crystal & symmetry & functional & result \\
\hline
MgAgAs-type SnAuSc & - & PET-OMat-S (machine-learned potential) & cell volume 276.0 Å³; number of formula units Z 4 \\
ZrHfGeSiO$_{8}$ & No. 6 & GGA-PBEsol & unit cell volume 127.1 Å³; number of formula units Z 1 \\